Calculated properties

tetragonal YCa3O4 (No. 139), (101) face / DFT-r2SCAN / surface energy 0.9 J/m2
Hg2Cd2ZnTe5 (C2), (101) surface / DFT-r2SCAN / surface energy 0.2 J/m2
trigonal Fe2CaI8 (No. 164), (10-12) face / DFT-r2SCAN / surface energy 0.1 J/m2
orthorhombic SnNiCuAg (No. 40), (010) face, 13.4 Å film / HSEsol (remark: doubtful: it includes the strain energy of another functional's geometry) / surface energy 1.0 J/m2
SrCa(O2)2 (C2), (100) surface, ending in half a plane of O over O / DFT-r2SCAN / surface energy 1.3 J/m2
monoclinic uranyl molybdate (No. 14), (001) face / DFT-r2SCAN / surface energy 0.4 J/m2
monoclinic ZnRu2La6 (No. 12), (010) face, 7.8 Å film / DFT-r2SCAN / surface energy 0.8 J/m2
cubic W2Al2Cu3O12 (No. 201), (210) face / r2SCAN+U / surface energy 1.6 J/m2
KCo2Te2 (Cmmm), (041) surface / DFT-r2SCAN / surface energy 0.4 J/m2
trigonal Sr2As3O9I (No. 147), (0001) face / r2SCAN+rVV10 / surface energy 0.1 J/m2
orthorhombic Ag2ClF2 (No. 70), (001) face, 7.1 Å film / DFT-PBEsol / surface energy 0.2 J/m2
monoclinic Mo5Bi14O36 (No. 5), (51-1) face / DFT-r2SCAN / surface energy 0.5 J/m2